Calculated properties

Within HSE, C migration by the interstitial mechanism in BN (zinc-blende, charge 0) (remark: In earlier runs, with structures that HSE06 relaxed itself, its barrier was 1.75 eV, so r2SCAN's may not suit this or the later methods; this method missed its lab check) is found to have a migration barrier in all three dimensions of 1.89 eV.
Vacancy-mediated Li diffusion on the Ca sublattice in fluorite-type calcium fluoride (Fm-3m) (charge state -3) was studied in r²SCAN (remark: The guest and the vacancy have formal charges of one sign, so they may repel, and be kept together only by the definition), where its energy barrier for three-dimensional migration equals 1.73 eV.